| Crystal | Symmetry | Functional | Remark | Formation energy from the elements [eV atom⁻¹] |
|---|---|---|---|---|
| SrRu2BP | I4mm | r²SCAN | - | -0.7 |
| intermetallic Ta5Mn | Cmmm, no. 65 | r²SCAN | - | 0.0 |
| IrPS | P213 | r²SCAN | - | -0.9 |
| yttrium zinc phosphide YZn3P3 | P63/mmc, no. 194 | r²SCAN | - | -0.8 |
| intermetallic Ti6Rh2MnCo3 | I4mm, no. 107 | MACE-MPA-0 (machine-learned potential) | - | -0.5 |
| intermetallic Co2IrNi3Ga2 | P-4m2, no. 115 | r²SCAN | - | -0.2 |
| Ga3Sb3Te4Se2 | P-1, no. 2 | N12 | - | -0.1 |
| Bi6MgO15P2 | C2, no. 5 | r²SCAN | - | -1.9 |
| cobalt manganese oxide CoMnO2 | I-42d, no. 122 | r2SCAN+U | - | -1.6 |
| potassium magnesium tin telluride K2MgSnTe4 | I-42m, no. 121 | HSE06 | - | -0.9 |
| TiAsS4 | P2/m | HSE06+D3(BJ) | doubtful: it includes the strain energy of another functional's geometry | -0.8 |
| Si2BP | R3m | r²SCAN | - | 0.0 |
| yttrium plutonium selenide Y4PuSe5 | Immm, no. 71 | r²SCAN | - | -2.0 |
| silver cadmium chloride Ag3CdCl8 | C2/m, no. 12 | r2SCAN+rVV10 | - | -0.8 |
| yttrium zirconium oxide Y6ZrO12 | R-3, no. 148 | r²SCAN | - | -3.6 |
| Cd4ZnS3Se2 | Cm | PET-OMAD-S (machine-learned potential) | - | -0.6 |
| intermetallic Sr2NiCu | P63/mmc, no. 194 | r2SCAN+rVV10 | - | 0.0 |
| Sr3Ni2Sn4 | C2/m | r²SCAN | - | -0.5 |
| intermetallic HfTi2 | P-6m2, no. 187 | rev-vdW-DF2 | - | 0.1 |
| calcium iron silver silicide CaFeAgSi2 | I-4m2, no. 119 | PBEsol | not the ground state | -0.3 |
| magnesium metaphosphate | C2/c, no. 15 | r²SCAN | - | -2.6 |
| magnesium iron oxide Mg7Fe2O9 | Fm-3m, no. 225 | r2SCAN+U | - | -2.7 |
| La2Pd3Al4Ge | P-4m2 | r²SCAN | - | -0.8 |
| rubidium rhenium oxide Rb4Re2O9 | P21, no. 4 | r2SCAN0 | - | -1.9 |